Computed values

At the DFT-r2SCAN level, NaRhSe₂ (P-3m1) shows a density ρ of 5.787 g/cm³, a mean NN distance of 2.636 angstrom, an a of 3.781 angstrom, a unit-cell edge length c of 6.577 angstrom and a ⟨d⟩ from the Na site to its 8 NNs of 3.057 angstrom. According to DFT-r2SCAN, VSnSb (Fddd) has an enthalpy of formation of -0.09 eV/atom. At the r2SCAN+rVV10 with HSE06 band edges level, a sulfur-on-selenium substitution in Sr₂Si₂Se₅ (P2₁/c) (site 4e at 0.09 0.08 0.94, in the growth that favours it most) (remark: further charges may be stable) shows a formation energy at the VBM for charge state 0 of 0.03 eV. According to DFT-HSE06, MgGeSb₂O₈ (C2/m) has a computed min. direct gap of 2.528 eV.